Q: What does DFT-r2SCAN give for Mg2ZrO4 [I-42d]?
A: The conventional cell volume is 379.2 Å³, the number of atoms in the cell is 28 and the volume per atom is 13.54 Å³.

Q: What does DFT-r2SCAN give for La3O3(BO3) [Amm2]?
A: The conventional cell volume (Z = 2) is 318.4 Å³.